Computed values

| Crystal | Space group | Case | Theory | Remark | Result |
|---|---|---|---|---|---|
| orthorhombic P(010) covered by monoclinic ZrTe3(10-1) | - | - | r²SCAN+rVV10 with HSE06 band edges | this method failed a lab check: a barrier's change between two metals on one substrate | φ_Bn 0.27 eV; φ_Bp 0.12 eV |
| Pt2GeSi | Pmc21 | - | hybrid DFT (HSE06) | - | DOS near E_F (about ±0.4 eV) 0.205 states/eV per atom |
| Bi2O6SrZr | R3, #146 | - | r²SCAN shifted to the HSE06 gap | - | absorption threshold for vertical transitions at α = 1 μm⁻¹ 4.29 eV; computed excess of the optical onset over the energy gap 0.07 eV; absorption threshold for vertical transitions at α = 10 μm⁻¹ 4.33 eV; optical absorption coefficient for vertical transitions at a wavelength of 589 nm 0.00 per μm; ideal solar cell efficiency η (thickness L = 0.5 μm, direct absorption) 0.0 % |
| I10La6Os | P-1, #2 | (001) slab, top layer I, then I and I, from the bulk band edges | r²SCAN+rVV10 | - | conduction band minimum below the vacuum level 3.73 eV |
| Cs2SeF2Cl4 | I4/mmm | Br substituting for Cl, 1 in 16 | hybrid DFT (HSE06) | - | computed max. energy gap near E_F 3.377 eV; computed E_LUMO − E_HOMO 3.377 eV |
| La5Pd | Cmmm | - | DFT (r2SCAN) | - | real part of the dielectric function at 633 nm -13; imaginary part of the dielectric function at 633 nm 21 |
| Hf2O6Te | P21/c, #14 | start: r²SCAN | GW (G₀W₀@r²SCAN) | - | computed E_g 4.99 eV |
| IOTm | P4/nmm, #129 | selenium on the iodine site | r²SCAN+rVV10 with HSE06 band edges | - | ZPL (e⁻ capture at q = 0) 3.32 eV; lattice relaxation energy for electron capture by the 0 charge state 0.83 eV; average phonon energy for electron capture in charge state 0 23 meV; lower bound to the Huang-Rhys S factor for electron capture at a centre in charge state 0 35.6; classical barrier for electron capture by multiphonon emission at a center of charge 0 1.86 eV; luminescence band maximum for radiative capture of an electron by the defect with charge 0 2.49 eV |